First-principles data

r2SCAN gives Ni7Ir3 (C2/m) an energy above hull (E_hull) of 50 meV atom⁻¹, a cohesive energy per atom of 5.36 eV atom⁻¹, a N(EF) of 1.22 per eV per atom, an unenhanced Sommerfeld coefficient γ of 28.8 mJ/(mol K²), a ρ_calc of 13.83 g/cm^3 and a formation enthalpy with spin-orbit coupling of 0.028 eV atom⁻¹.
r2SCAN gives Sn3Rh4Sr2Sb (P-4m2) an energy above hull (E_hull) of 17 meV atom⁻¹, a cohesive energy per atom of 4.46 eV atom⁻¹, a N(EF) of 0.51 per eV per atom, an unenhanced Sommerfeld coefficient γ of 11.9 mJ/(mol K²), a ρ_calc of 7.97 g/cm^3 and a formation enthalpy with spin-orbit coupling of -0.693 eV atom⁻¹.
r2SCAN predicts that AlCu2Se2S (Cc) has an energy above hull (E_hull) of 16 meV atom⁻¹, a cohesive energy per atom of 3.86 eV atom⁻¹, a N(EF) of 0.57 per eV per atom, an unenhanced Sommerfeld coefficient γ of 7.98 mJ/(mol K²) and a ρ_calc of 4.73 g/cm^3.
PBEsol+DMFT predicts that CrMnB2 (I-4m2) (superlattice, 1/1 stacking) has a Sommerfeld constant of 19.852 mJ/(mol K²).
r2SCAN+rVV10 gives Mn3Cs2Te4 (Ibam) a heat capacity at constant volume (50 K) of 121.5 J/(mol K), a heat capacity at constant volume (100 K) of 180.0 J/(mol K), a heat capacity at constant volume (200 K) of 211.5 J/(mol K), a heat capacity at constant volume (298 K) of 217.8 J/(mol K), a heat capacity at constant volume (600 K) of 223.2 J/(mol K) and a heat capacity at constant volume (1000 K) of 224.1 J/(mol K).
r2SCAN predicts that Pt7Ir (Fm-3m) has an energy above hull (E_hull) of 45 meV atom⁻¹, a cohesive energy per atom of 5.82 eV atom⁻¹, a N(EF) of 1.80 per eV per atom, an unenhanced Sommerfeld coefficient γ of 33.92 mJ/(mol K²), a ρ_calc of 21.35 g/cm^3 and a formation enthalpy with spin-orbit coupling of 0.045 eV atom⁻¹.
r2SCAN+rVV10 gives amorphous Zr67Ti21Hf12 oxide (remark: a learned potential made the glass) a phonon entropy at 300 K of 2.23 k_B per atom and a zero-point energy per atom of 69.7 meV atom⁻¹.
r2SCAN gives Mo72Ni28 metallic glass (remark: a learned potential made the glass) a N(EF) of 0.88 per eV per atom and an unrenormalized Sommerfeld coefficient γ of 2.5 ×10⁻⁴ k_B/K per atom.
r2SCAN, harmonic gives Ir5Sc2SiB2 (P4/mbm) (element: Si) a high-to-low edge ratio of the lowest-lying vibrational band gap at the r2SCAN level (1 if no gap opens) of 1.2, a zero-point energy (r2SCAN) of 44.9 meV atom⁻¹, a harmonic vibrational entropy at 298 K from r2SCAN of 278 J/(mol K), an average vibrational frequency of Si (r2SCAN) of 270 cm⁻¹, a r²SCAN average force constant of silicon of 126 N/m and a r2SCAN rms vibrational amplitude of Si per Cartesian direction at 0 K of 0.0484 angstrom.
r2SCAN+U gives Os2CoRbO8 (C2/m) an energy above hull (E_hull) of 116 meV atom⁻¹, a N(EF) of 0.35 per eV per atom, an unenhanced Sommerfeld coefficient γ of 9.8 mJ/(mol K²), a ρ_calc of 5.46 g/cm^3 and a formation enthalpy with spin-orbit coupling of -1.269 eV atom⁻¹.
PET-OMAD-S (machine-learned potential) predicts that GeSiS2Se2 (C2) has a lowest optical-branch frequency at the BZ center (negative for an imaginary mode) of 56.04 cm⁻¹, a directionally averaged linear coefficient of thermal expansion (CTE) at 300 K of 10.05 ×10⁻⁶ K⁻¹, an average Grüneisen parameter at 300 K of 0.331, a Cp(300 K) of 133.14 J/(mol K) and a S(298.15 K) of 190.98 J/(mol K).
Experimentally, CuI (F-43m) has a standard entropy of 96.7 J/(mol K) (298 K). r2SCAN+rVV10 predicts that wurtzite CuI (P63mc) has a vibrational entropy at 50 K of 17.4 J/(mol K), a vibrational entropy at 100 K of 40.4 J/(mol K), a vibrational entropy at 200 K of 71.2 J/(mol K), a vibrational entropy at 298 K of 90.4 J/(mol K), a vibrational entropy at 600 K of 124.8 J/(mol K) and a vibrational entropy at 1000 K of 150.2 J/(mol K).